{"formula": "Sc8N5", "sg": "R-3m", "xc": "r2SCAN meta-GGA", "N(EF) [per eV per atom]": 0.48}